DFT results

crystal  space group  case  theory  remark  result
Ti6Ga2N  P4/mmm  silicon-for-gallium substitution, 1/8 substitution  PET-OMat-S (machine-learned potential)  -  energy of substitution -0.4 eV
NH4InCl4  I41/a  -  r²SCAN+rVV10  -  energy above the ground-state hull 8 meV per atom; cohesive energy 3.20 eV atom⁻¹; theoretical density 2.51 g cm⁻³
MgInGa2  Pmmn  -  DFT (r2SCAN)  -  wavelength of the reflectance dip 740 nm; reflectivity at the dip 84 %
Lu2WO6  P212121  nitrogen-for-oxygen substitution, site 4a: 0.18 0.64 0.82  hybrid DFT (HSE06)  further charges may be stable  (−1/0) level relative to the valence band maximum 2.13 eV; (−1/0) level's depth below the conduction band minimum 2.83 eV
Mg2LiTlSe4  Cm  -  DFT (r2SCAN)  -  hole effective mass mh* harmonically averaged over directions 0.492 m_0
PtSi  I4/mcm  -  PBEsol + SOC  -  maximum phonon energy 57 meV
Ga2GeTe  Pmn21  -  r²SCAN+rVV10  -  magnetic moment per atom 0.0 μ_B/atom
TlSiF5  Imm2  -  DFT (r2SCAN)  -  VB1–VB2 splitting 1.12 eV
Ti6BN3  P21/m  -  DFT (r2SCAN)  -  calculated energy band gap 0.0 eV
ZrTiNb3  Cmcm  -  DFT (r2SCAN)  -  Drude plasma frequency 4.92 eV; root-mean-square Fermi velocity 3.24 ×10⁵ m/s; bulk resistivity × electron mean free path 7.17 ×10⁻¹⁶ Ω m²; minimum plasma frequency 4.09 eV; maximum Drude plasma frequency 5.37 eV; resistivity scaling figure of merit ρλ for the best axis 6.00 ×10⁻¹⁶ Ω m²
SrMg2WN4  Pmn21  -  DFT (r2SCAN)  -  Sr phonon band center 142 cm-1; Mg phonon band center 308 cm-1; W phonon band center 200 cm-1; N phonon band center 524 cm-1
Al0.4375Ga0.5625Sb/Al0.875Ga0.125Sb heterojunction on a (001) InAs substrate  -  -  HSE06 + SOC  -  conduction band discontinuity ΔEc (positive if higher in Al0.875Ga0.125Sb) 0.047 eV; valence band discontinuity ΔEv (positive if higher in Al0.4375Ga0.5625Sb) 0.198 eV; calculated band gap of Al0.4375Ga0.5625Sb 1.113 eV; calculated band gap of Al0.875Ga0.125Sb 1.358 eV